Calculated properties

| Formula | Symmetry | Functional | Remark | Result |
|---|---|---|---|---|
| CuV | P4/mmm, tetragonal | MS2 | doubtful: it relaxed to a cell whose proportions differ from the given one's by over 8% | volume of the unit cell (2 atoms) 24.62 Å³ |
| Ag<sub>2</sub>S<sub>4</sub>SnSr | I222, orthorhombic | r²SCAN+rVV10 | - | cell volume 375.4 Å³; number of formula units Z 2 |
| Sc2Ag5Al | R-3m | DFT (PBE) | - | cell volume V (hexagonal axes, 24 atoms) 441.3 Å³ |
| Cd<sub>2</sub>GaKTe<sub>4</sub> | I-4, tetragonal | DFT (r2SCAN) | - | cell volume (16 atoms) 600.5 Å³ |
| NaLiZnSi | F-43m | DFT (r2SCAN) | - | volume of the conventional unit cell 253.1 Å³; number of atoms in the cell 16; volume per atom 15.82 Å³ |
| palladium dioxide (PdO<sub>2</sub>) | P6<sub>3</sub>mc, hexagonal | r²SCAN+rVV10 | - | volume of the conventional unit cell 67.44 Å³; number of atoms in the cell 6 |
| K<sub>4</sub>Mg<sub>2</sub>SiSn | Amm2, orthorhombic | PBEsol+D3(BJ) | - | unit cell volume (16 atoms) 536.3 Å³; volume per atom 33.52 Å³ |
| Nb2Rh4ZnHg | Cmmm | DFT (r2SCAN) | - | unit cell volume 244.4 Å³; number of atoms in the cell 16 |
| CuS<sub>5</sub>Sr<sub>2</sub>U | Cmc2<sub>1</sub>, orthorhombic | DFT (r2SCAN) | - | unit cell volume (Z = 4) 851.4 Å³ |
| Pd<sub>2</sub>Si<sub>3</sub>TiZr<sub>2</sub> | Cmc2<sub>1</sub>, orthorhombic | r²SCAN+rVV10 | - | volume of the conventional unit cell (Z = 4) 515.7 Å³ |
| AlLaSi | P6<sub>3</sub>/mmc, hexagonal | DFT (r2SCAN) | - | volume of the conventional unit cell 138.7 Å³; number of atoms in the cell 6 |
| BaIrAsO6 | P312 | SOGGA | - | volume of the conventional unit cell 128.9 Å³; number of formula units Z 1 |